DFT results

When alpha-Cr2O3 is calculated with PET-OMat-S (machine-learned potential), the unit cell volume (hexagonal axes, Z = 6) is 309.0 Å³ and the volume per atom is 10.30 Å³.
We ran PBEsol on InAgSSe [Cc, #9] and found that its unit cell volume is 407.4 Å³ and its number of atoms in the cell is 16.
When Fr4SeS5 [Cm, #8] is calculated with r2SCAN+D3(BJ)-ATM+SOC, the unit cell volume is 722.0 Å³ and the number of formula units Z is 2.
We ran r²SCAN on cubic double perovskite ReZnBa2O6 and found that its unit cell volume (40 atoms) is 531.6 Å³.
We ran PBEsol on Ba2AuO2I [R-3m] and found that its unit cell volume (hexagonal axes) is 500.1 Å³, its number of atoms in the cell is 18 and its volume per atom is 27.78 Å³.
When Ti14PtNiBi16O56 [C2, #5] is calculated with r²SCAN, the unit cell volume (176 atoms) is 2279 Å³.
We ran TM on SrBa2Si6 [R-3, #148] and found that its unit cell volume (hexagonal axes) is 646.0 Å³, its number of atoms in the cell is 27 and its volume per atom is 23.93 Å³.
We ran r²SCAN on CuF2 [Pbca] and found that its unit cell volume (Z = 4) is 131.6 Å³.
When NiPtCo [P3m1, #156] is calculated with MACE-MPA-0 (machine-learned potential), the unit cell volume is 38.86 Å³ and the number of formula units Z is 1.
When Pu2TlK3S6 [C2/m, #12] is calculated with r2SCAN+rVV10, the unit cell volume is 651.8 Å³, the number of atoms in the cell is 24 and the volume per atom is 27.16 Å³.
We ran PBEsol on Ni6PtMn [Fm-3m, #225] and found that its unit cell volume is 362.1 Å³ and its number of atoms in the cell is 32.
When Hf3S2Se2Te2 [C2, #5] is calculated with rev-vdW-DF2, the unit cell volume (Z = 2) is 474.9 Å³ and the volume per atom is 26.38 Å³.